{"formula": "orthorhombic zinc(II) chloride", "xc": "r²SCAN+rVV10", "highest phonon frequency [cm-1]": 329, "highest longitudinal phonon frequency at gamma [cm-1]": 329, "mean phonon frequency [cm-1]": 172, "Debye temperature of the mean phonon frequency [K]": 330, "widest phonon gap [cm-1]": 101, "zero point energy [meV/atom]": 31.9}
{"formula": "Sc₄TiO₄Se₄", "sg": "C2/m", "xc": "r²SCAN", "remark": "has imaginary modes; may be too low, without LO-TO splitting", "highest phonon frequency [cm-1]": 637}
{"formula": "SrZnAsO", "sg": "P3̄m1", "xc": "r²SCAN", "highest phonon frequency [cm-1]": 493, "highest longitudinal phonon frequency at gamma [cm-1]": 491, "mean phonon frequency [cm-1]": 202, "Debye temperature of the mean phonon frequency [K]": 388, "widest phonon gap [cm-1]": 38, "zero point energy [meV/atom]": 37.6}
{"formula": "SrAu₂", "sg": "Imma", "xc": "r²SCAN", "highest phonon frequency [cm-1]": 147, "mean phonon frequency [cm-1]": 81, "Debye temperature of the mean phonon frequency [K]": 156, "widest phonon gap [cm-1]": 0, "zero point energy [meV/atom]": 15.1, "isochoric specific heat at 298 K [J/(g K)]": 0.153}